Simulation summary

formula; space group; method; bulk elastic modulus [GPa]
Cu₄AuGa₂; Immm; DFT-r2SCAN; 131
ordered ScInSe₀.₅S₂.₅; Cm; PET-OMat-S+D3(BJ) (machine-learned potential); 38
Ag₅Te₃; I4/mcm; r2SCAN+rVV10; 42
Ba₂GaSn₆; Fm-3m; DFT-r2SCAN; 30
Ba₃SrGa₃; P6₃/mmc; DFT-r2SCAN; 23
MgCoGe; P4/nmm; DFT-PBEsol; 101
MnHfTe₄; P2/m; r2SCAN+rVV10; 30
Li₂CaSiSe₄; I-42m; DFT-r2SCAN; 39